Calculated properties

At the hybrid DFT (HSE06) level, V$_4$NbZr [F$\bar{4}$3m] shows a V/N of 15 Å^3/atom. At the DFT (r2SCAN) level, Y3Zr3NbN8 [R-3m] shows a reflectivity at 450 nm of 32 %, a reflectivity at 550 nm of 16 %, a reflectivity at 633 nm of 8 % and a reflectivity at 650 nm of 6 %. According to vdW-DF2, NdPO$_4$ (neodymium orthophosphate) [P2$_1$/c] has a C$_{33}$ of 177 GPa, a C$_{44}$ of 52.1 GPa and a C$_{66}$ of 48.0 GPa. According to DFT (r2SCAN), AlZn$_2$Au$_4$Ag [R$\bar{3}$m] has an abs. cross section per particle volume (small sphere in water, 400–700 nm) of 14 μm²/μm³ and an abs. cross section per particle volume (small sphere in water, 700–1350 nm) of 2.6 μm²/μm³. According to TM, AuRhBa$_2$ [R3m] (remark: doubtful: it includes the strain energy of another functional's geometry) has a formation energy per atom of -0.3 eV per atom. According to r2SCAN+rVV10, Cs5BiO4F2 [Amm2] has a nearest-neighbour bond length d(Bi–O) of 2.00 angstrom, a nearest-neighbour bond length d(Cs–O) of 2.88 angstrom and a nearest-neighbour bond length d(Cs–F) of 2.89 angstrom. According to r2SCAN shifted to the HSE06 gap with spin–orbit coupling, BiBO$_3$ (bismuth orthoborate) [P2/c] has a principal refractive index at 589 nm (axis inclined 3° to c) of 2.15, a refractive index along the b axis at 589 nm of 2.19 and a principal refractive index at 589 nm (axis close to the bc-plane normal) of 2.33. According to DFT (r2SCAN), AlAu$_8$Mg$_2$ [Immm] has an abs. cross section per particle volume (small sphere in water, 400–700 nm) of 19 μm²/μm³ and an abs. cross section per particle volume (small sphere in water, 700–1350 nm) of 2.6 μm²/μm³. At the r2SCAN+U+rVV10 level, CrCo$_2$TlCl$_8$ [R$\bar{3}$] shows an abs(m$_{spin}$) on Co (SOC) of 2.55 μ_B, an abs(m$_{spin}$) on Cr (SOC) of 2.71 μ_B and a total spin magnetic moment with spin-orbit coupling of 3.00 μB per formula unit. At the HSE06 fit to orders, Monte Carlo level, Cu$_2$YO$_4$ [C2/c] (transition: Néel) (remark: from a doubtful fit) shows a T_N (HSE06, fit to magnetic configurations) of 12 K. At the r2SCAN+rVV10 level, Sr$_2$O$_2$Br$_3$ [C2/m] shows a conduction-band effective mass along b of 13 m_e and a c-axis electron effective mass of 44 m_e. At the r2SCAN+rVV10 level, Tl$_8$TeCl$_6$ [R$\bar{3}$] shows a Tl 6s PDOS per atom integrated over occupied states of 1.8, a thallium 6s band centre (filled states only, valence band top at zero) of -4.54 eV, a Tl 6p PDOS per atom integrated over occupied states of 0.9, a Te 5s PDOS per atom integrated over occupied states of 1.7, a tellurium 5s band centre (filled states only, valence band top at zero) of -9.79 eV and a Te 5p PDOS per atom integrated over occupied states of 4.4. At the HSEsol+SOC level, the NiPt$_2$Ta (100) surface [Pmmn] (11.0 Å film) shows a DOS within ~0.2 eV of E$_F$ of 0.311 states/eV per atom. At the DFT (r2SCAN) level, CuZr$_2$Ge$_4$ [Cmcm] shows a formation energy per atom of -0.6 eV per atom. At the DFT (r2SCAN) level, SnPt$_4$Ba$_2$As$_3$ [P$\bar{4}$m2] shows a theoretical band gap with SOC of 0.00 eV. At the r2SCAN+rVV10 level, NpTlH$_2$Br$_8$ [P$\bar{1}$] shows an electron DOS mass m$_{de}$ of 13 m_e, an effective DOS N$_c$ (T = 300 K) of 1.1e+21 per cm³, an energy difference from the first conduction band to the next with the same spin of 0.02 eV, a m$_h$ of 18 m_e, a m$_{dh}$* of 9.0 m_e and a 300 K effective density of valence-band states N$_V$ of 6.8e+20 per cm³. According to WC, TiHfSi [P4/nmm] has a DOS within ~0.2 eV of E$_F$ of 0.802 states/eV per atom. At the DFT (r2SCAN) level, AlYH$_6$ [R$\bar{3}$m] shows an electron DOS mass m$_{de}$ of 0.41 m_e, an effective DOS N$_c$ (T = 300 K) of 6.6e+18 per cm³, an energy separation between the two lowest conduction bands of 1.38 eV, a m$_h$ of 0.56 m_e, a m$_{dh}$* of 2.9 m_e and a 300 K effective density of valence-band states N$_V$ of 1.2e+20 per cm³. At the r2SCAN+rVV10 level, Ca2YTe3 [Immm] shows an Y 4d PDOS per atom integrated over occupied states of 2.2, a Te 5s PDOS per atom integrated over occupied states of 1.8, a normalized first moment of the occupied Te 5s projected density of states about E$_F$ of -12.55 eV, a Te 5p PDOS per atom integrated over occupied states of 5.1 and a normalized first moment of the occupied Te 5p projected density of states about E$_F$ of -4.15 eV. At the DFT (r2SCAN) level, Zn$_2$Rh [I4$_1$/amd] shows a Rh 4d PDOS at E$_F$ (states/eV/Rh atom) of 0.55 and a Zn 3d PDOS at E$_F$ (states/eV/Zn atom) of 0.010. According to MACE-MPA-0 (machine-learned potential), Cu$_2$PdMg$_4$ [R$\bar{3}$m] has a bulk modulus K of 54 GPa. According to r2SCAN+rVV10, the ilmenite cadmium titanium oxide (0001) surface [R$\bar{3}$] (remark: about 1.0 eV more on a face of like energy) has a surface electron affinity χ from a semilocal functional of 2.52 eV and a surface ionization potential (semilocal DFT) of 6.00 eV. At the r2SCAN+rVV10 level, zinc oxide (10$\bar{1}$0) [P6$_3$mc] on silicon carbide (111)A [F$\bar{4}$3m], coincidence cell 2 shows a separation work of 4.58 J/m^2 and a minimum interfacial distance of 1.67 angstrom. According to r2SCAN+U, CrMn$_3$O$_6$ [R$\bar{3}$] has a bulk modulus K of 196 GPa. At the DFT (r2SCAN) level, Sr$_2$PbO$_4$ (strontium orthoplumbate) [Pbam] (at 600 K) shows a lattice heat conductivity of 3.4 W/mK, a lattice thermal conductivity without isotope scattering of 3.4 W/mK, a polycrystalline lattice thermal conductivity (100 nm grain size) of 2.5 W/mK, a phonon thermal diffusivity D$_{ph}$ of 1.3 mm²/s, a ρc_v of 2.54 MJ/(m³ K) and an anharmonic phonon line width in % of frequency (heat-capacity-weighted average) of 5.9. At the DFT (PBEsol) level, CaTlSbI4Br2 [C2] shows a lowest Γ-point phonon frequency excluding acoustic modes (imaginary reported as negative) of 15.79 1/cm, a relative permittivity ε$_r$ (electronic contribution, averaged over directions) of 5.213 and a long-wavelength refractive index n$_∞$ averaged over polarisation directions of 2.283. According to DFT (r2SCAN), Cu7Al [Fm-3m] has a mean atoms-in-molecules (AIM) basin volume for Cu of 12.4 Å³ and a mean atoms-in-molecules (AIM) basin volume for Al of 7.1 Å³. At the DFT (r2SCAN) level, TlPt(SO4)2 [C2/m] shows a Tl 6s PDOS per atom integrated over occupied states of 2.0, a thallium 6s band centre (filled states only, valence band top at zero) of -2.66 eV, a Tl 6p PDOS per atom integrated over occupied states of 0.4, a thallium 6p band centre (filled states only, valence band top at zero) of -4.50 eV, a Pt 5d PDOS per atom integrated over occupied states of 8.0 and a platinum 5d band centre (filled states only, valence band top at zero) of -2.67 eV. At the DFT (r2SCAN) level, La2NiIn [P4/mmm] shows a ρλ product along the least favorable axis of 17.8 ×10⁻¹⁶ Ω m². At the MACE-MPA-0 (machine-learned potential) level, AlCoIrZr [F$\bar{4}$3m] (+2.4% biaxial strain in the (001) plane, other dimensions held) shows a lowest Γ-point phonon frequency excluding acoustic modes (imaginary reported as negative) of 138.6 1/cm. According to HSE06+D3(BJ), SnHfSe$_2$Te$_2$ [P$\bar{3}$m1] (-2.4% uniaxial strain along [0001]) has a V/N of 26 Å^3/atom. At the r2SCAN+rVV10 level, amorphous Hf44Ta29Al22Sc5 oxide (remark: a learned potential made the glass) shows a k$_{min}$(300 K) in the Cahill-Pohl model of 0.94 W/mK, a Cahill-Pohl minimum thermal conductivity at high temperature of 1.0 W/mK, a P-wave velocity V$_P$ of 4.74 km s⁻¹ and a transverse acoustic velocity of 2.58 km s⁻¹.